Calculated properties

With rev-vdW-DF2+U, we obtain for GdMoN3 [Cmcm, #63] (remark: another spin order may be lower) a net magnetisation of 7.0 μB per formula unit. With r2SCAN+U, we obtain for CuFeO3 [C2/m, #12] (remark: the magnetic order is undecided) a total spin moment of 0.00 μB per formula unit. With PBE, we obtain for TmFeNi3B4 [Pmm2, #25] (remark: 4f moments left out) a net moment per formula unit of 0.00 μB. With PBE, we obtain for TcIrSn4 [P4/mmm, #123] a net moment per formula unit of 0.00 μB. With r2SCAN+rVV10, we obtain for KCu2PSe4 [P3_121, #152] a total magnetic moment of 0.00 μB per formula unit. With r2SCAN, we obtain for Cs2SiTe3O12 [R-3m] a net moment per formula unit of 0.00 μB. Calculations on AgAlSe2 [P2_12_12_1, #19] with r2SCAN yield a magnetic moment per formula unit of 0.00 μB. With PBE, we obtain for Rb2AcUSe4 [R-3m, #166] a total magnetic moment of 3.00 μB per formula unit.